Computed values

Crystal, Symmetry, System, Functional, Result, measured
cubic STO, Pm-3m, -, an optimally tuned hybrid with spin-orbit coupling, theoretical bandgap energy 3.6 eV, band gap = 3.2 eV (298 K)
RbCuSe, P4/nmm, -, DFT-r2SCAN, net magnetic moment μ 0.0 μB per atom, -
NbCoSi, Pnma, -, DFT-PBEsol, theoretical density 7.64 g/cm3; electronic DOS g(E_F) 0.28 per eV per atom, -
Li₅Pd₄, P-3m1, -, DFT-r2SCAN, transport spin polarisation P_t (negative for minority spin) 0.0 %, -
Sc₃Zr₃C₂S₄, P-6m2, -, DFT-r2SCAN, theoretical density 4.78 g/cm3; crystal binding energy relative to isolated atoms 6.36 eV per atom; electronic DOS g(E_F) 0.316 per eV per atom, -
RuIrAgCu, P3m1, -, DFT (LDA), enthalpy of formation 0.2 eV per atom, -
rock-salt magnesium selenide, Fm-3m, +3% uniaxial strain along [110], DFT-PBEsol, theoretical density 4.170 g/cm3; mean NN distance 2.707 angstrom; minimum first-shell distance around Se 2.707 angstrom; distance from Se to its farthest first-shell neighbor 2.757 angstrom; mean transverse normal strain -0.658 %, "unstrained MgSe (rock salt, Fm-3m): density = 4.2 g/cm³"
MnPt₃Si, P4/nmm, -, DFT-PBE, enthalpy of formation -0.6 eV per atom, -
1T-hafnium disulphide, P-3m1, "nanosheet, 3 layers", r2SCAN+D3(BJ), cleavage energy E_cl 0.4 J/m², -
Ba3CaAu2Bi2, P42/mcm, -, r2SCAN+rVV10, enthalpy of formation -1.0 eV per atom, -
NaCaScF6, P3, -, DFT-HSE06, volume 11 A^3/atom, -
ordered Ta₀.₅Nb₀.₅C, P4/nmm, 2 + 2 superlattice, DFT-PBEsol, theoretical density 11.27 g/cm3; mean NN distance 2.212 angstrom; a-axis lattice constant 3.142 angstrom; c-axis length 8.896 angstrom; average distance d_avg from Ta to the 6 nearest atoms 2.219 angstrom; average distance d_avg from Nb to the 6 nearest atoms 2.226 angstrom, -
SrSnSeS, Pmm2, -, r2SCAN+rVV10, theoretical density 4.70 g/cm3; energy relative to the most stable decomposition products 59 meV per atom; crystal binding energy relative to isolated atoms 4.20 eV per atom, -
cristobalite-type boron arsenate, I-4, -, r2SCAN+rVV10, net magnetic moment μ 0.0 μB per atom, -
BaMg₂, P6₃/mmc, -, DFT-PBE, enthalpy of formation -0.1 eV per atom, "formation enthalpy = -6.4 kJ/mol (MgZn2 type (C14), 298 K)"
ordered Mg₀.₇₅Zn₀.₂₅O, I4/mmm, +1.2% biaxial strain in the (001) plane, PET-OMAD-S+D3(BJ) (machine-learned potential), volume 9 A^3/atom, -
zinc-blende AlP, F-43m, "+1.6% biaxial strain in the (110) plane, other dimensions held", DFT (LDA), lowest q = 0 optical phonon frequency ν_opt (minus sign if imaginary) 424.9 1/cm, -
LiMnNiSi, P4/nmm, -, DFT-r2SCAN, enthalpy of formation -0.3 eV per atom, -
(SBr₃)(BBr₄), R3m, -, r2SCAN+D4, volume 34 A^3/atom, -
K3Li2Be6F17, R3, -, DFT-HSE06, theoretical E_g (direct) 9.63 eV, -
MnAl₂C₂, P2/c, -, DFT-r2SCAN, net magnetic moment μ 0.0 μB per atom, -
A15 Mo₃Ge, Pm-3n, -, DFT-PBEsol, volume 15 A^3/atom, -
SbIBr₂Cl₈, P-1, -, r2SCAN+rVV10, theoretical density 3.26 g/cm3; energy relative to the most stable decomposition products 60 meV per atom; crystal binding energy relative to isolated atoms 1.99 eV per atom, -
MoCoCu₂, P4mm, -, DFT-PBEsol, enthalpy of formation 0.1 eV per atom, -